We ran r2SCAN on SnNb2O6 (C2/c) (+4.5% biaxial strain parallel to (001)) and found that its average in-plane stress (tensile positive) is 8.807 GPa.